Simulation summary

According to r2SCAN meta-GGA, monoclinic AgHfO5P [C2/c] has an electron band mass of 0.54 m_0. At the HSE06 hybrid DFT level, cubic MgSr7Si4 [P-43m] shows an electron band mass of 0.88 m_0. At the HISS level, orthorhombic Zr2CaSO8 [Cmmm] shows an electron band mass of 0.95 m_0. At the DFT (PBEsol) level, BaSeWO6 [P3] (remark: doubtful) shows an electron band mass of 2.66 m_0.